La2HfO5 (space group C2/c) by r²SCAN -> C46 -18.6 GPa
monoclinic C₁₀H₁₁N₃O₃ (space group Cc, No. 9) by r²SCAN+rVV10 -> C44 8.2 GPa, C55 3.0 GPa, C66 10.8 GPa, C15 -0.8 GPa, C25 -0.3 GPa, C35 0.9 GPa
monoclinic Au2 Ga1 Ni1 O6 (space group C2/c, No. 15) by r²SCAN+U -> C11 354 GPa, C12 126 GPa, C13 140 GPa, C22 341 GPa, C23 63.6 GPa, C33 190 GPa
monoclinic Ba1 Ge2 Hf1 O7 (space group C2, No. 5) by r²SCAN -> C46 18.7 GPa